NbW2 [Fmmm]; DFT-PBE; cell volume V (12 atoms) 200.2 Å³